First-principles data

r2SCAN+rVV10 with HSE06 band edges predicts that an AuSn(101̄0) contact to rhombohedral MoS₂(0001) (remark: this method failed a lab check: a barrier's change between two metals on one substrate) has a φBn of 0.42 eV and a φBp of 0.99 eV.
r2SCAN+U+rVV10 gives AgCl₄MnTl (P2₁/m) an E_hull of 79 meV atom⁻¹, a density of 4.69 g/cm^3 and a formation energy per atom including spin-orbit coupling of -1.126 eV per atom.